DFT results

## CaSe2 [C2/c]
AM05 results
unit cell volume: 303.8 Å³
number of atoms in the cell: 12